DFT results

According to r²SCAN+D3(BJ), ZrTe2 (space group P6_3mc) (lattice fixed to that of TiTe2) has a lowest ω_opt(Γ) (< 0 if imaginary) of 27.81 cm^-1.

At the PBEsol level, Pt3CuAl2 (space group P3m1) shows a lowest ω_opt(Γ) (< 0 if imaginary) of 34.38 cm^-1.

According to PET-OMat-S (machine-learned potential), B19 NbPt has a lowest ω_opt(Γ) (< 0 if imaginary) of 93.10 cm^-1.

At the HISS level, K2CuF2Br2 (space group C2/m) shows a lowest ω_opt(Γ) (< 0 if imaginary) of -46.09 cm^-1.

According to PBEsol, GaAlSb2 (space group P21/m) has a lowest ω_opt(Γ) (< 0 if imaginary) of 32.67 cm^-1, an average lattice thermal conductivity at 300 K of 15.74 W m⁻¹ K⁻¹ and an average lattice thermal conductivity of the isotopically pure crystal at 300 K of 15.99 W m⁻¹ K⁻¹.

At the r²SCAN level, Sc3ZnN (space group Pm-3m) shows a lowest ω_opt(Γ) (< 0 if imaginary) of 139.1 cm^-1.

According to PET-OMat-S (machine-learned potential), KLiTe (space group Pnma) has a lowest ω_opt(Γ) (< 0 if imaginary) of 50.67 cm^-1.

According to PET-OMAD-S (machine-learned potential), CdZn2Se3 (space group P3m1) (under 4.5 GPa pressure) has a lowest ω_opt(Γ) (< 0 if imaginary) of 29.74 cm^-1.